HSE run on NiTi2B2 (P4/mbm, No. 127) (remark: doubtful: it includes the strain energy of another functional's geometry) finished: formation enthalpy = -0.8 eV atom⁻¹
r2SCAN+rVV10 run on cubic ScPt3(100)/rhombohedral RbDyS2(10-11) finished: shortest interatomic distance across the interface = 2.33 Å, interface dipole potential step ΔV = 2.46 eV
r2SCAN+rVV10 run on Tl3KRb4Br8 (R-3m, No. 166) finished: average volume per atom = 38 Å³ per atom
r²SCAN run on Cs4Se2TeS3 (P1), P1 order with 75% unlike pairs finished: average volume per atom = 39 Å³ per atom
r²SCAN run on PtYCa2 (P4mm, No. 99) finished: spectral width of the hyperbolic regime = 0.00 eV, average interband dielectric loss factor ε″ over the 800–2500 nm band = 29
r²SCAN run on ZrAuSb2 (Amm2) finished: real part of the relative permittivity at 633 nm = -1.2, Im(ε) at 633 nm = 19
r2SCAN+rVV10 run on OsBr5 (P-1) finished: net magnetic moment μ = 0.0 μB/atom
GGA-PBEsol run on Al2CuNiRu2 (P4mm, No. 99), ε_[100] = -1%, uniaxial finished: average volume per atom = 12 Å³ per atom
HSE run on scheelite-type BaMoO4 (I41/a), Ti substituting for Mo, 1 in 4 finished: energy of substitution = 2.3 eV
r²SCAN run on WSnCu6Se8 (F-43m, No. 216), at a temperature of 300 K finished: frequency at 50% cumulative lattice thermal conductivity for 100 nm grains = 34 cm⁻¹, frequency at 90% cumulative lattice thermal conductivity for 100 nm grains = 73 cm⁻¹
r²SCAN run on CoTa4As (I422, No. 97) finished: net magnetic moment μ = 0.0 μB/atom
r²SCAN run on RhRuHfSc (F-43m, No. 216) finished: elastic shear modulus = 83.8 GPa, Young's modulus = 217 GPa
r2SCAN with HSE06 band edges run on disodium triselenide (Na2Se3) (Pnma, No. 62), arsenic substituting for selenium, 4c position, (x, y, z) = (0.38, 0.25, 0.2), growth chemical potentials minimizing the defect's E_form finished: formation energy at the VBM for charge state +1 = 0.66 eV, formation energy at the VBM for charge state 0 = 0.94 eV, formation energy at the VBM for charge state -1 = 2.09 eV
Boltzmann equation in r2SCAN run on BeCd3O4 (Pmn21, No. 31) finished: fractional contribution of intermode tunnelling to κph at room temperature from the phonon Boltzmann equation in r2SCAN = 4.84 %, maximum-to-minimum directional phonon thermal conductivity ratio at room temperature from the r²SCAN functional = 1.48, smallest principal value of the lattice thermal conductivity tensor at room temperature calculated with the r²SCAN functional = 3.84 W m⁻¹ K⁻¹, mean phonon Γ/ω (r2SCAN, 300 K) = 1.9 %, orientation-averaged phonon thermal conductivity at room temperature from r²SCAN Boltzmann transport calculations = 4.79 W m⁻¹ K⁻¹
r²SCAN run on La2BaF8 (C2/m, No. 12) (remark: without LO-TO splitting) finished: highest phonon wavenumber at q = 0 (without LO–TO splitting) = 414 cm⁻¹
r²SCAN run on Sn2PdBa (R-3m, No. 166) finished: maximum ρλ over the transport axes = 41.1 ×10⁻¹⁶ Ω m²
r2SCAN+rVV10 run on GdNa2KI6 (C2, No. 5) finished: saturation magnetization = 0.19 T
r²SCAN run on TbMgSn (I4/mmm) finished: partial DOS of Tb 5d states at EF per eV and Tb atom = 0.63, partial DOS of Sn 5s states at EF per eV and Sn atom = 0.011, partial DOS of Sn 5p states at EF per eV and Sn atom = 0.23
r²SCAN run on Ta7B4C4 (Immm, No. 71) finished: formation enthalpy = -0.8 eV atom⁻¹
SevenNet-l3i5 (machine-learned potential) run on CdZnBeTe3 (Cc, No. 9) finished: average volume per atom = 29 Å³ per atom
GGA-PBEsol run on Nb5Hf (Cmmm, No. 65), under an applied pressure of 7.5 GPa finished: lowest Γ-point phonon frequency excluding acoustic modes (imaginary reported as negative) = 92.76 cm⁻¹
r2SCAN with HSE06 band edges run on ScCu2Ga/Si(110) metal-semiconductor junction (remark: this method failed its lab check) finished: n-type Schottky barrier = 0.32 eV, p-type Schottky barrier = 0.80 eV
r²SCAN run on Zn2AuCu2 (P4/mbm, No. 127) finished: density of states at the Fermi level with spin-orbit coupling = 0.25 per eV per atom
r2SCAN+U+rVV10 run on ordered TiI2.5Br0.5 (Amm2, No. 38) finished: conduction-band density-of-states effective mass = 3.3 m_e, NC (300 K) = 1.5e+20 cm⁻³, ΔE to next CB (same spin) = 0.01 eV, hole mass = 4.1 m_e, valence band DOS mass = 4.7 m_e, valence band effective density of states Nv at room temperature = 2.6e+20 cm⁻³